Simulation summary

[GGA-PBEsol] Cu2AuSn (space group F-43m): volume of the unit cell (16 atoms) = 251.3 Å³
[r²SCAN] La2Ba3Sb4 (space group P-1): unit cell volume (18 atoms) = 690.1 Å³
[PET-OMat-S (machine-learned potential)] Al2K2SeS3 (space group P1): unit cell volume = 230.9 Å³, number of formula units Z = 1, volume per atom = 28.87 Å³
[GGA-PBEsol] NiLaCa (space group I4mm): unit cell volume = 158.2 Å³, number of formula units Z = 2, volume per atom = 26.36 Å³
[MACE-MPA-0 (machine-learned potential)] B1 plutonium monoantimonide: unit cell volume (8 atoms) = 248.0 Å³
[GGA-PBE] PdNiCo (space group P3m1): unit cell volume = 37.80 Å³, number of formula units Z = 1
[r²SCAN+U] hollandite titanium dioxide: unit cell volume = 309.4 Å³, number of atoms in the cell = 24, volume per atom = 12.89 Å³
[PET-OMAD-S (machine-learned potential)] Cd4SSe3 (space group Pmn2_1): unit-cell volume = 436.2 Å³, number of formula units Z = 2, volume per atom = 27.26 Å³
[r²SCAN] MoRbTeO6 (space group P-31c): cell volume (Z = 2) = 303.8 Å³
[r²SCAN] AgCu4Zr (space group F-43m): unit-cell volume = 333.6 Å³, number of formula units Z = 4, volume per atom = 13.90 Å³
[GGA-PBEsol] Cu10Hg4AlGa (space group Cmmm): unit cell volume = 447.4 Å³, number of atoms in the cell = 32
[r²SCAN] Zr5H8 (space group I4/m): volume of the conventional unit cell = 272.2 Å³, number of formula units Z = 2
[GAM] CuIr2Ta (space group Immm): unit cell volume (Z = 2) = 117.4 Å³, volume per atom = 14.67 Å³
[HSE] CaLi2OSe (space group P4/mmm): unit cell volume (5 atoms) = 77.09 Å³
[GGA-PBE] gamma-copper(I) iodide (space group F-43m): unit cell volume = 224.6 Å³, number of formula units Z = 4
[r²SCAN+SOC] NbZrN2 (space group P-6m2): unit-cell volume (4 atoms) = 45.18 Å³
[r²SCAN] Pt5Si2 (space group C2/c): unit cell volume (28 atoms) = 423.1 Å³, volume per atom = 15.11 Å³
[GGA-PBEsol] Be2Ca3BaN4 (space group Amm2): unit cell volume = 314.7 Å³, number of formula units Z = 2, volume per atom = 15.73 Å³
[DFT-LDA] Bi2GeTe4 (space group C2/m): unit cell volume (Z = 2) = 446.7 Å³
[r²SCAN] Sn2Sr6O (space group P-3m1): unit cell volume (9 atoms) = 289.0 Å³, volume per atom = 32.11 Å³
[PET-OMat-S+D3(BJ) (machine-learned potential)] WMoTe4 (space group Cm): conventional cell volume = 292.3 Å³, number of formula units Z = 2
[SOGGA] lead dioxide (space group I4/m): unit cell volume (Z = 8) = 422.9 Å³
[r²SCAN] Zr2HfCN2 (space group Imm2): cell volume V = 146.8 Å³, number of atoms in the cell = 12
[optB88-vdW] chalcopyrite zinc tin nitride: unit cell volume (16 atoms) = 226.4 Å³
[WC] Al2CuCo (space group P4/mmm): unit cell volume (4 atoms) = 48.79 Å³
[SevenNet-l3i5 (machine-learned potential)] SnSi2Ge3 (space group Imm2): cell volume = 288.1 Å³, number of formula units Z = 2, volume per atom = 24.01 Å³
[GGA-PBEsol] half-Heusler NiScSb: unit-cell volume (Z = 4) = 219.9 Å³
[HSE] La2SbTe (space group Cmme): unit cell volume = 1096 Å³, number of formula units Z = 8
[HISS] PtLaAsO6 (space group P312): conventional cell volume = 114.2 Å³, number of atoms in the cell = 9
[DFT-LDA] Cu2IrMg (space group P4/mmm): volume of the unit cell = 50.79 Å³, number of atoms in the cell = 4
[SevenNet-l3i5 (machine-learned potential)] K3SbO3 (space group I-43m): volume of the conventional unit cell (Z = 8) = 1262 Å³
[rev-vdW-DF2] SnGeSeTe (space group Pm): cell volume = 223.1 Å³, number of formula units Z = 2